Calculated properties

Crystal & Symmetry & System & Theory & Remark & Result \\
\hline
CuGaCr4Se8 & F-43m & at 300 K & DFT (r2SCAN) & - & lattice thermal conductivity 10 W/(m K); isotopically pure lattice thermal conductivity 10 W/(m K); lattice thermal conductivity in 100 nm grains 4.8 W/(m K); lattice thermal diffusivity 5.4 mm²/s; isochoric heat capacity 1.87 MJ/(m³ K); heat capacity weighted anharmonic linewidth percent of frequency 0.78 \\
Cs2IrBr4Cl2 & I4/mmm & at 300 K & r²SCAN+rVV10 & - & lattice thermal conductivity 0.59 W/(m K); isotopically pure lattice thermal conductivity 0.60 W/(m K); lattice thermal conductivity in 100 nm grains 0.51 W/(m K); lattice thermal diffusivity 0.47 mm²/s; isochoric heat capacity 1.27 MJ/(m³ K); heat capacity weighted anharmonic linewidth percent of frequency 3.7 \\
V5O12 & C2 & at 300 K & r²SCAN+U & - & lattice thermal conductivity 1.2 W/(m K); isotopically pure lattice thermal conductivity 1.2 W/(m K); lattice thermal conductivity in 100 nm grains 1.2 W/(m K); lattice thermal diffusivity 0.57 mm²/s; isochoric heat capacity 2.14 MJ/(m³ K); heat capacity weighted anharmonic linewidth percent of frequency 4.7 \\
tetragonal Mg2Zn3SeS4 & I-4m2, #119 & at T = 300 K & DFT (r2SCAN) & - & lattice thermal conductivity (a) 16 W/(m K); lattice thermal conductivity (b) 16 W/(m K); lattice thermal conductivity (c) 8.6 W/(m K) \\
D022 vanadium trialuminide & - & at T = 600 K & DFT (r2SCAN) & metallic, and in good metals electrons carry most of the heat; the lattice part leaves out scattering by electrons, so may be too high & lattice thermal conductivity 19 W/(m K); isotopically pure lattice thermal conductivity 19 W/(m K); lattice thermal conductivity in 100 nm grains 15 W/(m K); lattice thermal diffusivity 6.8 mm²/s; isochoric heat capacity 2.75 MJ/(m³ K); heat capacity weighted anharmonic linewidth percent of frequency 0.83 \\
lutetium nickelate perovskite & P21/c, #14 & at T = 600 K & r²SCAN+U & - & lattice thermal conductivity (a) 2.9 W/(m K); lattice thermal conductivity (b) 3.4 W/(m K); lattice thermal conductivity (c) 3.0 W/(m K) \\
Rb2PdF4 & P4/mmm & at 300 K & DFT (r2SCAN) & - & lattice thermal conductivity (a) 1.0 W/(m K); lattice thermal conductivity (b) 1.0 W/(m K); lattice thermal conductivity (c) 1.1 W/(m K) \\
Cu2HgSiTe2Se2 & C2 & at 300 K & r²SCAN+rVV10 & - & lattice thermal conductivity (a) 1.4 W/(m K); lattice thermal conductivity (b) 1.6 W/(m K); lattice thermal conductivity (c) 1.7 W/(m K) \\
orthorhombic VOCl (vanadium(III) oxychloride) & Pmmn, #59 & at T = 300 K & r²SCAN+U+rVV10 & - & lattice thermal conductivity (a) 23 W/(m K); lattice thermal conductivity (b) 20 W/(m K); lattice thermal conductivity (c) 1.5 W/(m K) \\
tetragonal CdBeTe2 & I-42d, #122 & at T = 300 K & r²SCAN+rVV10 & - & lattice thermal conductivity (a) 6.9 W/(m K); lattice thermal conductivity (b) 6.9 W/(m K); lattice thermal conductivity (c) 5.8 W/(m K) \\
Ho2HgO4 & C2/m & at 300 K & DFT (r2SCAN) & - & lattice thermal conductivity (a) 5.7 W/(m K); lattice thermal conductivity (b) 5.2 W/(m K); lattice thermal conductivity (c) 5.3 W/(m K) \\
orthorhombic Ho3GaO6 & Cmc21, #36 & at T = 600 K & DFT (r2SCAN) & - & lattice thermal conductivity 3.1 W/(m K); isotopically pure lattice thermal conductivity 3.1 W/(m K); lattice thermal conductivity in 100 nm grains 2.3 W/(m K); lattice thermal diffusivity 1.0 mm²/s; isochoric heat capacity 2.99 MJ/(m³ K); heat capacity weighted anharmonic linewidth percent of frequency 4.0 \\